We ran r2SCAN+rVV10 on a PtSi(011)/GeS(100) stack and found that its shortest interatomic distance across the interface is 2.31 angstrom and its interface dipole potential is 0.91 eV.
We ran r2SCAN+rVV10 on a ScAlO$_3$(100)/SiO$_2$(100) [P4$_1$2$_1$2] stack and found that its shortest interatomic distance across the interface is 1.61 angstrom.